We ran PBEsol on SnAuMg in P6<sub>3</sub>mc and found that its unit cell volume is 131.7 Å³ and its number of atoms in the cell is 6.

We ran PBE on Pb<sub>3</sub>Ge<sub>5</sub> in P3m1 and found that its unit cell volume is 236.2 Å³, its number of atoms in the cell is 8 and its volume per atom is 29.53 Å³.

When CuHfAs2 in R-3m is calculated with SevenNet-l3i5 (machine-learned potential) (remark: doubtful: it relaxed to a cell whose proportions differ from the given one's by over 8%), the unit cell volume (hexagonal axes) is 219.4 Å³ and the number of atoms in the cell is 12.

We ran PET-OMAD-S (machine-learned potential) on zinc-blende SnC and found that its unit cell volume (8 atoms) is 127.5 Å³.

We ran PBEsol on Hf4PtZn in Cmmm and found that its unit cell volume is 227.8 Å³ and its number of atoms in the cell is 12.

When Zn<sub>2</sub>Pd<sub>2</sub>Ca in I4/mmm is calculated with vdW-DF2, the unit cell volume (Z = 2) is 209.0 Å³.

When AlGaScN<sub>3</sub> in Imm2 is calculated with PBE, the unit cell volume is 120.0 Å³ and the number of atoms in the cell is 12.

When Cd2Cl3Br in P-6m2 is calculated with PET-OMAD-S+D3(BJ) (machine-learned potential), the unit cell volume is 174.8 Å³ and the number of formula units Z is 1.

When Cd<sub>2</sub>RhTh in Fm-3m is calculated with r2SCAN, the unit cell volume is 348.5 Å³ and the number of formula units Z is 4.

When TiAl<sub>2</sub>SrO<sub>6</sub> in P4/mmm is calculated with SevenNet-l3i5 (machine-learned potential), the unit cell volume (10 atoms) is 99.99 Å³.

When AlMoSb in I4mm is calculated with r2SCAN, the unit cell volume (6 atoms) is 102.3 Å³.

When HfGe<sub>2</sub>Si<sub>3</sub>N<sub>8</sub> in Pm is calculated with PET-OMat-S (machine-learned potential), the unit cell volume is 172.9 Å³ and the number of atoms in the cell is 14.